{"formula": "BaPtO3", "sg": "P63cm", "xc": "r2SCAN meta-GGA", "energy above hull [meV/atom]": 0.0, "cohesive energy [eV/atom]": 4.99, "density [g/cm³]": 8.15, "formation energy with spin-orbit coupling [eV/atom]": -1.752}
{"formula": "K3LuV2O8", "sg": "P21/m, No. 11", "xc": "r2SCAN meta-GGA", "energy above hull [meV/atom]": 0.0, "cohesive energy [eV/atom]": 5.58, "density [g/cm³]": 3.91}
{"formula": "MnVO4", "sg": "Cmcm, No. 63", "xc": "r²SCAN+U", "energy above hull [meV/atom]": 19, "density [g/cm³]": 3.92}
{"formula": "CsBe2InF8", "sg": "C2/m, No. 12", "xc": "r2SCAN meta-GGA", "energy above hull [meV/atom]": 15, "cohesive energy [eV/atom]": 4.70, "density [g/cm³]": 3.57}
{"formula": "C24H32N2O4", "sg": "P-1", "xc": "r²SCAN+rVV10", "energy above hull [meV/atom]": 179, "cohesive energy [eV/atom]": 4.70, "density [g/cm³]": 1.36}
{"formula": "MgGaVO4", "sg": "P41, No. 76", "xc": "r²SCAN+U", "energy above hull [meV/atom]": 33, "density [g/cm³]": 4.69}
{"formula": "KBaAuS2", "sg": "P2/c, No. 13", "xc": "r²SCAN+rVV10", "energy above hull [meV/atom]": 44, "cohesive energy [eV/atom]": 4.06, "density [g/cm³]": 4.96, "formation energy with spin-orbit coupling [eV/atom]": -1.434}
{"formula": "La4Ti3O12", "sg": "P-1, No. 2", "xc": "r2SCAN meta-GGA", "energy above hull [meV/atom]": 84, "cohesive energy [eV/atom]": 6.93, "density [g/cm³]": 5.99}
{"formula": "BiMn2O5", "sg": "Pbam", "xc": "r²SCAN+U", "energy above hull [meV/atom]": 0.0, "density [g/cm³]": 7.08, "formation energy with spin-orbit coupling [eV/atom]": -1.750, "measured": "density 7.133 g/cm³ (pycnometry)"}
{"formula": "C14H10ClNO6", "sg": "P-1, No. 2", "xc": "r²SCAN+rVV10", "energy above hull [meV/atom]": 209, "cohesive energy [eV/atom]": 5.25, "density [g/cm³]": 1.69}
{"formula": "NaTlSr2Br6", "sg": "R3, No. 146", "xc": "r²SCAN+rVV10", "energy above hull [meV/atom]": 68, "cohesive energy [eV/atom]": 3.58, "density [g/cm³]": 4.09, "formation energy with spin-orbit coupling [eV/atom]": -1.930}
{"formula": "Ca3Bi2", "sg": "R-3c, No. 167", "xc": "r²SCAN+rVV10", "energy above hull [meV/atom]": 103, "cohesive energy [eV/atom]": 3.30, "density [g/cm³]": 4.64, "formation energy with spin-orbit coupling [eV/atom]": -0.933, "measured": "Ca3Bi2 (phase not stated): formation enthalpy -528 kJ/mol"}
{"formula": "Cu2O(SeO4)", "sg": "C2/m, No. 12", "xc": "r²SCAN+U", "energy above hull [meV/atom]": 11, "density [g/cm³]": 4.69}
{"formula": "PbU2Se5", "sg": "P21/c, No. 14", "xc": "r²SCAN+rVV10", "energy above hull [meV/atom]": 0.0, "cohesive energy [eV/atom]": 4.89, "density [g/cm³]": 8.63, "formation energy with spin-orbit coupling [eV/atom]": -1.283, "measured": "PbU2Se5 (orthorhombic): density 8.65 g/cm³ (experimental density)"}
{"formula": "Nd3GaO6", "sg": "Cmc21", "xc": "r2SCAN meta-GGA", "remark": "4f levels left out", "energy above hull [meV/atom]": 0.0, "density [g/cm³]": 6.65}
{"formula": "K2TlNpO6", "sg": "Fm-3m, No. 225", "xc": "r2SCAN meta-GGA", "energy above hull [meV/atom]": 46, "cohesive energy [eV/atom]": 4.58, "density [g/cm³]": 6.66, "formation energy with spin-orbit coupling [eV/atom]": -2.085}
{"formula": "Ba3Cr2NpO9", "sg": "P-3m1", "xc": "r²SCAN+U", "energy above hull [meV/atom]": 0.0, "density [g/cm³]": 7.30}
{"formula": "PbPtF6", "sg": "R-3m", "xc": "r2SCAN meta-GGA", "energy above hull [meV/atom]": 9, "cohesive energy [eV/atom]": 3.71, "density [g/cm³]": 7.87, "formation energy with spin-orbit coupling [eV/atom]": -1.955, "measured": "density 7.98 g/cm³ (BaGeF6 type, powder)"}
{"formula": "Cs2PuO3", "sg": "Cmc21, No. 36", "xc": "r2SCAN meta-GGA", "energy above hull [meV/atom]": 0.0, "cohesive energy [eV/atom]": 4.62, "density [g/cm³]": 6.46, "formation energy with spin-orbit coupling [eV/atom]": -2.471}
{"formula": "IrH2F6", "sg": "P21/c", "xc": "r²SCAN+rVV10", "energy above hull [meV/atom]": 30, "cohesive energy [eV/atom]": 3.55, "density [g/cm³]": 5.33, "formation energy with spin-orbit coupling [eV/atom]": -1.620, "cohesive energy with spin-orbit coupling [eV/atom]": 3.49}
{"formula": "Cs2IrS2", "sg": "Immm, No. 71", "xc": "r²SCAN+rVV10", "energy above hull [meV/atom]": 50, "cohesive energy [eV/atom]": 3.97, "density [g/cm³]": 6.15, "formation energy with spin-orbit coupling [eV/atom]": -0.911, "states at Fermi level with spin-orbit coupling [per eV per atom]": 0.50}
{"formula": "Fr2HfTe3O12", "sg": "R-3m, No. 166", "xc": "r2SCAN meta-GGA", "energy above hull [meV/atom]": 0.0, "density [g/cm³]": 7.16, "formation energy with spin-orbit coupling [eV/atom]": -1.764}
{"formula": "Fe2CrSe4", "sg": "Cm", "xc": "r2SCAN meta-GGA", "energy above hull [meV/atom]": 71, "cohesive energy [eV/atom]": 3.78, "density [g/cm³]": 5.87}
{"formula": "MgMnTeO6", "sg": "P312, No. 149", "xc": "r²SCAN+U", "energy above hull [meV/atom]": 0.0, "density [g/cm³]": 5.18, "formation energy with spin-orbit coupling [eV/atom]": -1.870}
{"formula": "CsNa2SbO4", "sg": "I-42m, No. 121", "xc": "r2SCAN meta-GGA", "energy above hull [meV/atom]": 75, "cohesive energy [eV/atom]": 3.81, "density [g/cm³]": 4.17, "formation energy with spin-orbit coupling [eV/atom]": -1.711}
{"formula": "TlNpGeSe3", "sg": "P21/m, No. 11", "xc": "r²SCAN+rVV10", "energy above hull [meV/atom]": 67, "cohesive energy [eV/atom]": 4.18, "density [g/cm³]": 7.14, "formation energy with spin-orbit coupling [eV/atom]": -0.879}
{"formula": "ZnRh2Te4", "sg": "Fd-3m, No. 227", "xc": "r²SCAN+rVV10", "energy above hull [meV/atom]": 52, "cohesive energy [eV/atom]": 3.77, "density [g/cm³]": 7.46, "formation energy with spin-orbit coupling [eV/atom]": -0.424}
{"formula": "wurtzite-derived Mg2PN3", "xc": "r2SCAN meta-GGA", "energy above hull [meV/atom]": 0.0, "cohesive energy [eV/atom]": 4.65, "density [g/cm³]": 3.12}
{"formula": "BiI3", "sg": "P-31m, No. 162", "xc": "r²SCAN+rVV10", "energy above hull [meV/atom]": 0.0, "cohesive energy [eV/atom]": 2.24, "density [g/cm³]": 5.69, "formation energy with spin-orbit coupling [eV/atom]": -0.430, "measured": "BiI3 (R-3): cohesive energy 1.62 eV per atom (heats of formation), density 5.64 g/cm³ (printed as specific gravity), formation enthalpy -150 kJ/mol (298 K)"}
{"formula": "wurtzite CdTe", "sg": "P63mc, No. 186", "xc": "r²SCAN+rVV10", "energy above hull [meV/atom]": 0.0, "cohesive energy [eV/atom]": 2.43, "density [g/cm³]": 5.75, "formation energy with spin-orbit coupling [eV/atom]": -0.506, "measured": "density 5.9 g/cm³ (wurtzite, 300 K); CdTe (F-43m): cohesive energy 2.06 eV per atom (heats of formation), formation enthalpy -92.5 kJ/mol (single crystal, 298 K)"}
{"formula": "KLi2CuF8", "sg": "P-1, No. 2", "xc": "r2SCAN meta-GGA", "energy above hull [meV/atom]": 65, "cohesive energy [eV/atom]": 3.37, "density [g/cm³]": 3.05}
{"formula": "Nb12O29(SeO4)", "sg": "C2, No. 5", "xc": "r2SCAN meta-GGA", "energy above hull [meV/atom]": 0.0, "cohesive energy [eV/atom]": 6.47, "density [g/cm³]": 4.52}